Computed values

compound & space group & functional & result \\
\hline
RbBiTe2 & R-3m, #166 & PBEsol & unit cell volume (hexagonal axes) 451.8 Å³; number of formula units Z 3 \\
Nb3BC3 & Imm2, #44 & PET-OMat-S (machine-learned potential) & unit cell volume (14 atoms) 150.9 Å³ \\
TaNbCo4Al6 & I4/mmm, #139 & HSE06 & unit cell volume 308.7 Å³; number of formula units Z 2 \\
SnZr2STe4Se & Cm, #8 & PBEsol & unit cell volume 504.0 Å³; number of atoms in the cell 18 \\